{"formula": "La4Au", "sg": "I4/m", "xc": "r2SCAN", "field gradient Vzz (La) [×10²¹ V/m²]": 8.41, "quadrupole coupling size (La) [MHz]": 41.9, "highest NQR line (La) [MHz]": 8.93}
{"formula": "copper indium disulfide", "sg": "Pnma", "xc": "r2SCAN", "nearest neighbours (Cu–S) [Å]": 2.20, "nearest neighbours (In–S) [Å]": 2.59}
{"formula": "AgBr₆Hg₂Pa", "sg": "P3̄m1", "xc": "r2SCAN+rVV10", "nearest neighbours (Pa–Br) [Å]": 2.72, "nearest neighbours (Ag–Br) [Å]": 2.85, "nearest neighbours (Hg–Br) [Å]": 3.82}
{"formula": "Br₆CaNaSc", "sg": "P3̄1c", "xc": "HSE06", "calculated least direct gap [eV]": 4.61, "calculated band gap with spin-orbit coupling [eV]": 4.39}